DFT results

Q: What does r2SCAN give for La3ScSi2 [Immm, orthorhombic]?
A: The mass per unit volume is 5.13 g/cm^3.

Q: What does r2SCAN give for Ca6Ti3Ta5N14 [P-3m1]?
A: The mass per unit volume is 7.62 g/cm^3, the decomposition energy (negative if stable) is 43 meV/atom, the atomization energy per atom is 6.28 eV atom⁻¹ and the D(E_F) is 0.29 per eV per atom.

Q: What does r2SCAN give for Ta2CrMn [Fm-3m, cubic]?
A: The mass per unit volume is 13.5 g/cm^3.

Q: What does r2SCAN+rVV10 give for amorphous La44W30Nb26 oxide (remark: a learned potential made the glass)?
A: The mass density ρ_m is 5.882 g/cm^3, the Young's modulus E is 55.577 GPa, the average cation coordination is 6.277, the average bond length is 2.216 Å and the formation energy relative to the pure elements is -3.068 eV atom⁻¹.

Q: What does r2SCAN give for C14 WBe2 [P63/mmc]?
A: The mass per unit volume is 10.75 g/cm^3, the decomposition energy (negative if stable) is -97 meV/atom, the atomization energy per atom is 5.51 eV atom⁻¹ and the D(E_F) is 0.31 per eV per atom.
Experiment gives it a density of 10.744 g/cm³ (X-ray density).

Task: estimate the r2SCAN result for CoAg6Sn [P31m, trigonal].
Answer: mass per unit volume 9.84 g/cm^3, decomposition energy (negative if stable) 43 meV/atom, atomization energy per atom 3.11 eV atom⁻¹ and D(E_F) 0.32 per eV per atom

Task: estimate the r2SCAN result for K2TiBr4Cl2 [I4/mmm, tetragonal].
Answer: mass per unit volume 3.198 g/cm^3, avg. NN distance r_NN 2.694 Å, a-axis length 7.380 Å, c-axis lattice parameter 9.849 Å and average K-site bond length (12 nearest neighbors) 3.623 Å

Q: What does r2SCAN+U give for Sr2CoRhO6 [C2/m, monoclinic]?
A: The mass per unit volume is 6.03 g/cm^3.

Q: What does PBEsol give for UAgSi [P63/mmc]?
A: The mass per unit volume is 11.52 g/cm^3, the avg. NN distance r_NN is 2.748 Å, the a-axis length is 4.722 Å, the c-axis lattice parameter is 5.584 Å and the average Si-site bond length (11 nearest neighbors) is 2.922 Å.

Q: What does r2SCAN give for In2WN4 [Pnma, orthorhombic]?
A: The mass per unit volume is 8.05 g/cm^3 and the atomization energy per atom is 4.68 eV atom⁻¹.

Task: estimate the r2SCAN+rVV10 result for LaPdIn [P-62m, hexagonal].
Answer: mass per unit volume 8.37 g/cm^3, decomposition energy (negative if stable) -48 meV/atom, atomization energy per atom 4.66 eV atom⁻¹ and D(E_F) 0.91 per eV per atom

Q: What does r2SCAN give for K4BN2Cl [P-1]?
A: The mass per unit volume is 2.07 g/cm^3, the decomposition energy (negative if stable) is 50 meV/atom and the atomization energy per atom is 3.49 eV atom⁻¹.

Task: estimate the r2SCAN result for Ti2Co2In [P4/mbm].
Answer: mass per unit volume 7.41 g/cm^3

Q: What does r2SCAN give for CaTi2Te5 [P-1]?
A: The mass per unit volume is 5.41 g/cm^3, the decomposition energy (negative if stable) is 48 meV/atom, the atomization energy per atom is 3.90 eV atom⁻¹ and the D(E_F) is 0.31 per eV per atom.

Task: estimate the r2SCAN result for LuAuGe [F-43m].
Answer: mass per unit volume 11.28 g/cm^3, decomposition energy (negative if stable) 40 meV/atom and atomization energy per atom 4.66 eV atom⁻¹

Q: What does r2SCAN+rVV10 give for InW3Re3S8 [R3, rhombohedral]?
A: The mass per unit volume is 8.75 g/cm^3, the decomposition energy (negative if stable) is 113 meV/atom and the atomization energy per atom is 5.70 eV atom⁻¹.

Task: estimate the r2SCAN result for Ho2Ga3Si [Pmm2, orthorhombic].
Answer: mass per unit volume 7.96 g/cm^3, decomposition energy (negative if stable) -6 meV/atom and D(E_F) 0.27 per eV per atom

Task: estimate the r2SCAN+rVV10 result for ordered GaSb0.25As0.75 [P-43m, cubic].
Answer: mass per unit volume 5.42 g/cm^3, decomposition energy (negative if stable) 29 meV/atom and atomization energy per atom 3.37 eV atom⁻¹

Task: estimate the r2SCAN result for MAX-phase Ti2GeC.
Answer: mass per unit volume 5.63 g/cm^3, decomposition energy (negative if stable) -3 meV/atom, atomization energy per atom 6.10 eV atom⁻¹ and D(E_F) 0.39 per eV per atom
In the lab, it shows a density of 5.68 g/cm³ (theoretical density from lattice parameters).

Task: estimate the r2SCAN+rVV10 result for Li2Sn2Se3 [C2/m].
Answer: mass per unit volume 4.86 g/cm^3, decomposition energy (negative if stable) 54 meV/atom and atomization energy per atom 3.44 eV atom⁻¹

Task: estimate the r2SCAN result for Y4RuGa [C2/c, monoclinic].
Answer: mass per unit volume 5.50 g/cm^3

Q: What does r2SCAN+U give for NaMn3V4O12 [Im-3]?
A: The mass per unit volume is 4.87 g/cm^3, the decomposition energy (negative if stable) is 39 meV/atom and the D(E_F) is 0.03 per eV per atom.

Q: What does r2SCAN give for Zr3MoN5 [C2/m]?
A: The mass per unit volume is 6.92 g/cm^3, the decomposition energy (negative if stable) is 69 meV/atom, the atomization energy per atom is 6.65 eV atom⁻¹ and the D(E_F) is 0.12 per eV per atom.

Task: estimate the r2SCANh result for Ga16Sn7RuO40 [P1, triclinic].
Answer: mass per unit volume 5.89 g/cm^3

Task: estimate the r2SCAN result for Mg6Hg2Ti4O7 [P-3m1, trigonal].
Answer: mass per unit volume 6.28 g/cm^3, decomposition energy (negative if stable) 52 meV/atom, atomization energy per atom 4.79 eV atom⁻¹ and D(E_F) 0.13 per eV per atom

Task: estimate the r2SCAN+rVV10 result for C15 CsBi2.
Answer: mass per unit volume 8.07 g/cm^3 and atomization energy per atom 2.38 eV atom⁻¹

Task: estimate the r2SCAN result for Ta3Si2N [P4132, cubic].
Answer: mass per unit volume 12.48 g/cm^3, decomposition energy (negative if stable) 329 meV/atom, atomization energy per atom 6.87 eV atom⁻¹ and D(E_F) 0.47 per eV per atom

Task: estimate the r2SCAN result for RbLuMgS3 [Cmcm, orthorhombic].
Answer: mass per unit volume 4.02 g/cm^3, decomposition energy (negative if stable) 53 meV/atom and atomization energy per atom 4.52 eV atom⁻¹

Q: What does r2SCAN+rVV10 give for melt-quenched amorphous Sb0.36Te0.64 (remark: a learned potential made the glass)?
A: The mass density ρ_m is 5.869 g/cm^3, the Young's modulus E is 20.351 GPa and the formation energy relative to the pure elements is 0.014 eV atom⁻¹.

Task: estimate the r2SCAN+rVV10 result for trimagnesium diarsenide [Ia-3, cubic].
Answer: mass per unit volume 3.16 g/cm^3, decomposition energy (negative if stable) -205 meV/atom and atomization energy per atom 3.09 eV atom⁻¹
In the lab, it shows a density of 3.148 g/cm³ (cubic, 298 K).

Q: What does r2SCAN give for ZrFe2Cu [R3m, rhombohedral]?
A: The mass per unit volume is 7.81 g/cm^3, the decomposition energy (negative if stable) is 32 meV/atom, the atomization energy per atom is 4.87 eV atom⁻¹ and the D(E_F) is 0.58 per eV per atom.

Task: estimate the r2SCAN+D4 result for Ta2Te3 [C2/m, monoclinic].
Answer: mass per unit volume 9.22 g/cm^3, decomposition energy (negative if stable) -22 meV/atom and D(E_F) 0.32 per eV per atom